Computed values

compound, space group, system, lab value, theory, remark, calculated energy band gap [eV]
Sr5Ta6O20, P-1, -, -, r2SCAN, -, 3.49
CuAl2AsSe2, I-4m2, -, -, WC, -, 0.64
Cs₄SSe, "R3̄m, #166", -, -, ωB97X, -, 6.56
BNSO₅F₂, "P1, #1", -, -, HSE06, -, 3.32
Y2C electride, R-3m, -, "band gap 0 eV (metallic, no gap)", LDA (VWN), -, 0.00
MoTlCl₆, "R3̄m, #166", -, -, r2SCAN+U+rVV10, -, 0.65
Hf₉Mg₆N₁₆, "P4̄2m, #111", -, -, HSE06, -, 1.73
CdZnCo₄Zr₂Hf₂, "C2, #5", -, -, LAK, -, 0.00
LaS₂Br₂, "C2/m, #12", -, -, HSE06, -, 2.40
Mg₄SiS₆, "Cc, #9", -, -, HSE06, -, 3.81
C28H24N2O4S4, P-1, at 1 GPa, -, rVV10, doubtful: the cell isn't fully relaxed, 0.90
Lu₆CN₂, "C2/m, #12", -, -, HSE06, -, 0.00
Pt₃MgO₆, "Cmmm, #65", -, -, HSE06, -, 1.33
Pt₄Sc₄Y₃, "Immm, #71", -, -, r2SCAN, -, 0.00
Cu₄Co₂La₃, "C2/m, #12", -, -, r2SCAN, -, 0.00
Cd₂Cs₂O₃, "C2/m, #12", -, -, G0W0 with spin-orbit coupling, -, 2.61